| Compound | Symmetry | System | Functional | Result |
|---|---|---|---|---|
| Ba2La4Bi3N2 | I4/mmm, tetragonal | - | r2SCAN+rVV10 | density of states at the Fermi level 0.29 per eV per atom |
| Zr6CoGa2 | P-62m | (10-10) surface, ending in Zr over Ga | r2SCAN | change in distance of the outermost Zr atoms from the slab midplane on relaxation -0.12 Å |
| SiSn | P-6m2 | -2% biaxial strain in the (0001) plane | PBEsol | ΔE vs. the undeformed cell 10.37 meV/atom; mean in-plane normal stress in the tension-positive convention -3.181 GPa |
| ScMo5 | C2/m, monoclinic | - | r2SCAN | E_f 0.04 eV atom⁻¹ |
| Mg2HfSnN4 | P2/m | - | r2SCAN | EFG Vzz (Hf) 8.25 ×10²¹ V/m²; EFG asymmetry parameter η at the Hf site 0.51; abs(CQ) for Hf 673 MHz; frequency of the uppermost Hf NQR line 140 MHz; EFG Vzz (Sn) 3.33 ×10²¹ V/m²; EFG asymmetry parameter η at the Sn site 0.46 |
| W2Rh9Pt | P4/mmm, tetragonal | - | r2SCAN | unscreened Drude ħω_p 5.23 eV; lowest of the three principal unscreened plasma energies 4.11 eV; lowest plasmon frequency 9.60 eV; negative of the ratio of the real to the imaginary part of the permittivity at 633 nm 0.39; solar absorptance at zero transmittance 27 %; visible light transmittance of a 10 nm film 9 % |
| BiSb | P2/m, monoclinic | - | r2SCAN+rVV10 | abs(CQ) for Sb 98.4 MHz; frequency of the uppermost Sb NQR line 26.7 MHz |
| Sc3Ir2Sn3 | P-62m, hexagonal | - | r2SCAN | unscreened Drude ħω_p 3.99 eV; lowest of the three principal unscreened plasma energies 3.29 eV; lowest plasmon frequency 15.14 eV; negative of the ratio of the real to the imaginary part of the permittivity at 633 nm 0.13; solar absorptance at zero transmittance 39 %; visible light transmittance of a 10 nm film 26 % |